Simulation summary

* ZnGa2Se2S2 [#5]: r2SCAN shifted to the HSE06 gap refractive index for 589 nm light polarised parallel to the b-axis 2.59, index of refraction for 589 nm light polarized perpendicular to the bc-plane 2.60, refractive index n in the crystallographic c direction at λ = 589 nm 2.61
* strontium iodide [#61]: r2SCAN+rVV10 shifted to the HSE06 gap refractive index n_a at 589 nm 2.02, refractive index for 589 nm light polarised parallel to the b-axis 2.02, refractive index n in the crystallographic c direction at λ = 589 nm 2.03; vs measured: SrI2 (Pbca): refractive index = 2.05 (at 435 nm, Eu-doped)